First-principles data

According to r²SCAN, a (110)-oriented surface of LaAg8Al4 (I4/mmm) (terminated by LaAl2 over 2 Ag) has an electron work function of 3.03 eV. According to PBEsol, a (101)-oriented surface of MgY8S4 (I4/m) (3.7 Å thin film) has an electron work function of 3.18 eV. At the r²SCAN level, the (0001) surface of Ga2Hf5N3 (R-3m) (ending in Ga over Hf and N) shows an electron work function of 4.30 eV. According to r²SCAN, a (11-2)-oriented surface of Mn2CuAl3 (C2/m) has an electron work function of 4.46 eV. At the r²SCAN level, a (010)-oriented surface of Ba2CuSn3 (Fmmm) shows an electron work function of 1.19 eV. At the r²SCAN level, a (11-2)-oriented surface of ScTi2O5 (C2/c) shows an electron work function of 3.85 eV. According to r²SCAN, a (20-21)-oriented surface of kotulskite (palladium monotelluride) has an electron work function of 4.90 eV. According to r²SCAN, a (0001)-oriented surface of Zr3Ru4In (R-3m) (terminated by half a layer of In over Ru) has an electron work function of 4.31 eV. According to r²SCAN, a (100)-oriented surface of C15 HfCr2 (terminated by Hf over 2 Cr) has an electron work function of 3.71 eV. At the r²SCAN level, a (101)-oriented surface of Sr2Pt3AuSi4 (P-4m2) (terminated by half a layer of Sr over PtSi) shows an electron work function of 2.92 eV. According to r²SCAN, a (20-1)-oriented surface of Ta3GaGe4As (C2) has an electron work function of 4.34 eV. According to r²SCAN, a (111)-oriented surface of HfRuIrGa (F-43m) (terminated by Ru over Hf) has an electron work function of 4.11 eV.